r2SCAN+rVV10 with dielectric-dependent hybrid r2SCAN band edges run on cubic cadmium sulfide (110) deposited on InGaAs2(100) [zincblende (110)] (remark: not checked against measurements) finished: band offset VBM(CdS) − VBM(InGaAs2) = -1.66 eV, band offset CBM(CdS) − CBM(InGaAs2) = 0.35 eV
r2SCAN+rVV10 with HSE06 band edges run on zinc telluride (111)B deposited on manganese telluride (0001) finished: band offset VBM(ZnTe) − VBM(MnTe) = 0.555 eV, band offset CBM(ZnTe) − CBM(MnTe) = 1.52 eV